Calculated properties

| Crystal | Space group | System | Theory | m_e* [mₑ] |
|---|---|---|---|---|
| CuAgSbO3 | Pc | at 2.5 GPa | r2SCAN+D3(BJ) | 1.93 |
| BaSrTa₄O₁₂ | No. 10 | - | SOGGA | 1.21 |